Formula & Space group & System & Functional & Remark & Result \\
\hline
monoclinic In₂Ga₃P₄Sb & #8 & +2.4% [010] uniaxial strain, lateral dimensions fixed & LAK & - & theoretical band-gap energy 1.4 eV \\
monoclinic RbK₃Zn₂Se₄ & #8 & - & HSE & - & theoretical band-gap energy 3.2 eV \\
IrRh2Pt & P4/mmm & (110) surface, 3.8 Å film & DFT-LDA & doubtful: it includes the strain energy of another functional's geometry & surface energy γ 3.3 J/m2 \\
cubic HfSb(100) & #198 & top layer HfSb, then HfSb & r²SCAN & - & electron work function 4.0 eV \\
triclinic SbClF₈ & #2 & - & r²SCAN+rVV10 & - & principal component of the electric field gradient at the chlorine site -77.5 ×10²¹ V/m²; η of the EFG at Cl 0.24; magnitude of e²qQ/h at the Cl site 153 MHz; highest Cl NQR frequency 77.3 MHz \\
monoclinic CsTlF₂(001) & #12 & 10.8-Å-thick slab & DFT-LDA & - & theoretical band-gap energy 3.6 eV \\
tetragonal Ag₂GaBO₄ & #82 & boron vacancy & r²SCAN with HSE06 band edges & - & number of unpaired electrons (q = 0) 1; number of unpaired electrons (q = -1) 0.00 \\
KOsH2Cl8 & P-1 & - & r²SCAN+rVV10 & - & average Bader charge of K 0.89 e; average Bader charge of Os 1.73 e; average Bader charge of H 0.37 e; average Bader charge of Cl -0.42 e \\
monoclinic Ba₃Zn₂As₄ & #12 & - & HSE06 with spin–orbit coupling & - & intrinsic Seebeck coefficient at 300 K with DOS scattering -9 uV/K; intrinsic Seebeck coefficient at 600 K with DOS scattering -15 uV/K; intrinsic Seebeck coefficient at 900 K with DOS scattering -25 uV/K \\
Rh2O3 & Pbcn & at 300 K & r²SCAN & - & 50% quantile of the κL-weighted phonon frequency distribution for a 100 nm grain size 138 cm⁻¹; 90% quantile of the κL-weighted phonon frequency distribution for a 100 nm grain size 238 cm⁻¹ \\
orthorhombic Cu₁₄AuAl & #38 & - & r²SCAN & - & ρλ along the worst axis 9.93 ×10⁻¹⁶ Ω m² \\
orthorhombic Cd₃CaO₄ & #65 & (001)-plane biaxial strain: -0.5% & B1WC & - & theoretical minimum vertical band gap 1.362 eV \\
V5O4(BO3)2 & P21212 & - & r²SCAN+U shifted to the HSE06 gap & - & theoretical E_onset − Eg 0.01 eV; optical absorption edge at 10 μm⁻¹ (direct transitions only) 1.92 eV; optical absorption coefficient for vertical transitions at a wavelength of 589 nm 1.7 per μm; ideal solar cell efficiency η (thickness L = 0.5 μm, direct absorption) 27.7 % \\
hexagonal PtO₂ & #186 & lithium in an interstitial position & r²SCAN+rVV10 with HSE06 band edges & further charges may be stable & full width at half maximum of the emission band at 300 K for hole capture at charge 0 0.50 eV \\
cubic CoAlSi & #216 & - & DFT-LDA & - & average volume per atom 13 Å3/atom \\
orthorhombic Rb₄Mg₃H₁₀ & #64 & hydrogen vacancy, 8f site at (0, 0.24, 0.36), in equilibrium with the host's decomposition products & r²SCAN with HSE06 band edges & - & formation energy at the VBM for charge state +1 -2.02 eV; formation energy at the VBM for charge state 0 0.69 eV; formation energy at the VBM for charge state -1 4.60 eV \\
orthorhombic CaZrO₃ & - & iron replacing zirconium & r²SCAN with HSE06 band edges & - & PL band width W(300 K) for electron capture by the 0 state 0.73 eV \\
orthorhombic Ca₃In₂As₄ & #58 & oxygen replacing arsenic, 4g site at (0.26, 0.57, 0), under growth conditions most favorable to the defect & r²SCAN+rVV10 with HSE06 band edges & - & E_form (EF at midgap) 2.22 eV \\
tetragonal In₂BiTe & #141 & - & r²SCAN+rVV10 & - & average volume per atom 30 Å3/atom \\
triclinic CsSnSeS₂ & #2 & - & r²SCAN+rVV10 & - & compression modulus 19 GPa \\
hexagonal LuZrCu₂Ga₂ & #187 & - & r²SCAN+D3(BJ)+SOC & - & electronic density of states near the Fermi level (within about 0.2 eV) 0.680 states/eV per atom \\
Hf3Co8Ga & R-3m & - & r²SCAN & - & density ρ 11.17 g/cm³; signed distance to the hull of all other phases (positive above) 68 meV/atom; cohesive energy 5.22 eV atom⁻¹; DOS at the Fermi level 0.74 per eV per atom \\
tetragonal Ta₅Sb₄ & #87 & - & r²SCAN & - & resistivity ρ at 300 K 46 uOhm cm \\
monoclinic La₄AsPBr₄ & #12 & - & rVV10 & - & average volume per atom 32 Å3/atom \\